Calculated properties

When TlAuBr₂Cl₂ in #15 is calculated with r²SCAN+rVV10 shifted to the HSE06 gap, the computed energy difference ΔE (absorption onset minus band gap) is 0.00 eV, the direct-transition absorption onset at α = 10 × 10⁴ cm⁻¹ is 2.41 eV, the direct optical absorption coefficient α at λ = 589 nm is 0.00 per μm and the ideal solar conversion efficiency of a 0.5 micron thick PV cell without phonon-assisted absorption is 14.9 %. We ran r²SCAN shifted to the HSE06 gap on ZnHfN₂ in #166 and found that its computed energy difference ΔE (absorption onset minus band gap) is 1.02 eV, its direct-transition absorption onset at α = 10 × 10⁴ cm⁻¹ is 3.86 eV, its direct optical absorption coefficient α at λ = 589 nm is 0.00 per μm and its ideal solar conversion efficiency of a 0.5 micron thick PV cell without phonon-assisted absorption is 1.6 %. When Y3AgSiSe7 in P63 is calculated with r²SCAN shifted to the HSE06 gap, the computed energy difference ΔE (absorption onset minus band gap) is 0.45 eV, the direct-transition absorption onset at α = 10 × 10⁴ cm⁻¹ is 3.32 eV, the direct optical absorption coefficient α at λ = 589 nm is 0.00 per μm and the ideal solar conversion efficiency of a 0.5 micron thick PV cell without phonon-assisted absorption is 6.0 %. When LiAc₂RuO₆ in #12 is calculated with r²SCAN shifted to the HSE06 gap, the computed energy difference ΔE (absorption onset minus band gap) is 0.29 eV, the direct-transition absorption onset at α = 10 × 10⁴ cm⁻¹ is 3.07 eV, the direct optical absorption coefficient α at λ = 589 nm is 0.00 per μm and the ideal solar conversion efficiency of a 0.5 micron thick PV cell without phonon-assisted absorption is 6.5 %. We ran r²SCAN+rVV10 shifted to the HSE06 gap on TlLaI in #166 and found that its computed energy difference ΔE (absorption onset minus band gap) is 0.81 eV, its direct-transition absorption onset at α = 10 × 10⁴ cm⁻¹ is 1.56 eV, its direct optical absorption coefficient α at λ = 589 nm is 55 per μm and its ideal solar conversion efficiency of a 0.5 micron thick PV cell without phonon-assisted absorption is 8.0 %. When Sc₂Pd₂BiSb in #6 is calculated with r²SCAN shifted to the HSE06 gap with spin–orbit coupling, the computed energy difference ΔE (absorption onset minus band gap) is 0.63 eV, the direct-transition absorption onset at α = 10 × 10⁴ cm⁻¹ is 1.19 eV, the direct optical absorption coefficient α at λ = 589 nm is 38 per μm and the ideal solar conversion efficiency of a 0.5 micron thick PV cell without phonon-assisted absorption is 4.0 %. We ran r²SCAN+rVV10 shifted to the HSE06 gap on C₁₇H₁₄BFN₂O₂ in #4 and found that its computed energy difference ΔE (absorption onset minus band gap) is 0.10 eV, its direct-transition absorption onset at α = 10 × 10⁴ cm⁻¹ is 2.75 eV, its direct optical absorption coefficient α at λ = 589 nm is 0.00 per μm and its ideal solar conversion efficiency of a 0.5 micron thick PV cell without phonon-assisted absorption is 7.5 %. We ran r²SCAN shifted to the HSE06 gap on Cs₃LiIrO₄ in #15 and found that its computed energy difference ΔE (absorption onset minus band gap) is 0.05 eV, its direct-transition absorption onset at α = 10 × 10⁴ cm⁻¹ is 3.00 eV, its direct optical absorption coefficient α at λ = 589 nm is 0.00 per μm and its ideal solar conversion efficiency of a 0.5 micron thick PV cell without phonon-assisted absorption is 5.1 %. We ran r²SCAN+rVV10 shifted to the HSE06 gap on AuInSe2 in P-421m and found that its computed energy difference ΔE (absorption onset minus band gap) is 0.21 eV, its direct-transition absorption onset at α = 10 × 10⁴ cm⁻¹ is 2.87 eV, its direct optical absorption coefficient α at λ = 589 nm is 0.00 per μm and its ideal solar conversion efficiency of a 0.5 micron thick PV cell without phonon-assisted absorption is 9.3 %. When Pb₄O₂SBr₂ in #12 is calculated with r²SCAN+rVV10 shifted to the HSE06 gap, the computed energy difference ΔE (absorption onset minus band gap) is 0.15 eV, the direct-transition absorption onset at α = 10 × 10⁴ cm⁻¹ is 3.24 eV, the direct optical absorption coefficient α at λ = 589 nm is 0.00 per μm and the ideal solar conversion efficiency of a 0.5 micron thick PV cell without phonon-assisted absorption is 10.8 %. When Na₅AuSb₂ in #166 is calculated with r²SCAN+rVV10 shifted to the HSE06 gap, the computed energy difference ΔE (absorption onset minus band gap) is 0.88 eV, the direct-transition absorption onset at α = 10 × 10⁴ cm⁻¹ is 1.84 eV and the ideal solar conversion efficiency of a 0.5 micron thick PV cell without phonon-assisted absorption is 9.9 %. When K₃PrDy₂Te₆ in #12 is calculated with r²SCAN+rVV10 shifted to the HSE06 gap (remark: 4f levels left out), the computed energy difference ΔE (absorption onset minus band gap) is 0.87 eV, the direct-transition absorption onset at α = 10 × 10⁴ cm⁻¹ is 2.88 eV, the direct optical absorption coefficient α at λ = 589 nm is 0.00 per μm and the ideal solar conversion efficiency of a 0.5 micron thick PV cell without phonon-assisted absorption is 5.1 %. When Li₅Mn₃O₈ in #1 is calculated with r²SCAN+U shifted to the HSE06 gap, the computed energy difference ΔE (absorption onset minus band gap) is 0.34 eV, the direct-transition absorption onset at α = 10 × 10⁴ cm⁻¹ is 4.33 eV, the direct optical absorption coefficient α at λ = 589 nm is 0.00 per μm and the ideal solar conversion efficiency of a 0.5 micron thick PV cell without phonon-assisted absorption is 5.2 %. We ran r²SCAN+rVV10 shifted to the HSE06 gap on RbNaTl₂Br₈ in #82 and found that its computed energy difference ΔE (absorption onset minus band gap) is 0.03 eV, its direct-transition absorption onset at α = 10 × 10⁴ cm⁻¹ is 3.07 eV, its direct optical absorption coefficient α at λ = 589 nm is 0.00 per μm and its ideal solar conversion efficiency of a 0.5 micron thick PV cell without phonon-assisted absorption is 10.3 %. We ran r²SCAN+U shifted to the HSE06 gap on K2TlNiF6 in R-3 and found that its computed energy difference ΔE (absorption onset minus band gap) is 0.65 eV, its direct-transition absorption onset at α = 10 × 10⁴ cm⁻¹ is 2.56 eV, its direct optical absorption coefficient α at λ = 589 nm is 0.00 per μm and its ideal solar conversion efficiency of a 0.5 micron thick PV cell without phonon-assisted absorption is 6.1 %. We ran r²SCAN+rVV10 shifted to the HSE06 gap on BaHfTe3 in Pnma and found that its computed energy difference ΔE (absorption onset minus band gap) is 0.00 eV, its direct-transition absorption onset at α = 10 × 10⁴ cm⁻¹ is 1.88 eV, its direct optical absorption coefficient α at λ = 589 nm is 19 per μm and its ideal solar conversion efficiency of a 0.5 micron thick PV cell without phonon-assisted absorption is 6.8 %. When TlScSe₄ in #125 is calculated with r²SCAN+rVV10 shifted to the HSE06 gap, the computed energy difference ΔE (absorption onset minus band gap) is 1.25 eV, the direct-transition absorption onset at α = 10 × 10⁴ cm⁻¹ is 2.32 eV, the direct optical absorption coefficient α at λ = 589 nm is 5.6 per μm and the ideal solar conversion efficiency of a 0.5 micron thick PV cell without phonon-assisted absorption is 5.9 %. We ran r²SCAN+rVV10 shifted to the HSE06 gap on Cs₂HgSBr₆ in #139 and found that its computed energy difference ΔE (absorption onset minus band gap) is 0.21 eV, its direct-transition absorption onset at α = 10 × 10⁴ cm⁻¹ is 2.29 eV, its direct optical absorption coefficient α at λ = 589 nm is 0.00 per μm and its ideal solar conversion efficiency of a 0.5 micron thick PV cell without phonon-assisted absorption is 16.0 %. When CuInZrSe₃ in #11 is calculated with r²SCAN shifted to the HSE06 gap, the computed energy difference ΔE (absorption onset minus band gap) is 0.43 eV, the direct-transition absorption onset at α = 10 × 10⁴ cm⁻¹ is 2.29 eV, the direct optical absorption coefficient α at λ = 589 nm is 6.5 per μm and the ideal solar conversion efficiency of a 0.5 micron thick PV cell without phonon-assisted absorption is 18.4 %. We ran r²SCAN+rVV10 shifted to the HSE06 gap on NaMg₄Bi₃ in #166 and found that its computed energy difference ΔE (absorption onset minus band gap) is 0.71 eV, its direct-transition absorption onset at α = 10 × 10⁴ cm⁻¹ is 1.85 eV, its direct optical absorption coefficient α at λ = 589 nm is 16 per μm and its ideal solar conversion efficiency of a 0.5 micron thick PV cell without phonon-assisted absorption is 11.2 %. When CaPdO(AsO4) in P-1 is calculated with r²SCAN shifted to the HSE06 gap, the computed energy difference ΔE (absorption onset minus band gap) is 0.00 eV, the direct-transition absorption onset at α = 10 × 10⁴ cm⁻¹ is 1.23 eV, the direct optical absorption coefficient α at λ = 589 nm is 13 per μm and the ideal solar conversion efficiency of a 0.5 micron thick PV cell without phonon-assisted absorption is 33.3 %. When NbS₂Br₂ in #2 is calculated with r²SCAN+rVV10 shifted to the HSE06 gap, the computed energy difference ΔE (absorption onset minus band gap) is 0.20 eV, the direct-transition absorption onset at α = 10 × 10⁴ cm⁻¹ is 3.58 eV, the direct optical absorption coefficient α at λ = 589 nm is 0.00 per μm and the ideal solar conversion efficiency of a 0.5 micron thick PV cell without phonon-assisted absorption is 9.3 %. We ran r²SCAN shifted to the HSE06 gap on CaRh₂P₂ in #154 and found that its computed energy difference ΔE (absorption onset minus band gap) is 0.28 eV, its direct-transition absorption onset at α = 10 × 10⁴ cm⁻¹ is 0.86 eV, its direct optical absorption coefficient α at λ = 589 nm is 60 per μm and its ideal solar conversion efficiency of a 0.5 micron thick PV cell without phonon-assisted absorption is 9.7 %. We ran r²SCAN shifted to the HSE06 gap on SrCa₂BN₃ in #123 and found that its computed energy difference ΔE (absorption onset minus band gap) is 1.01 eV, its direct-transition absorption onset at α = 10 × 10⁴ cm⁻¹ is 2.60 eV, its direct optical absorption coefficient α at λ = 589 nm is 2.7 per μm and its ideal solar conversion efficiency of a 0.5 micron thick PV cell without phonon-assisted absorption is 10.5 %.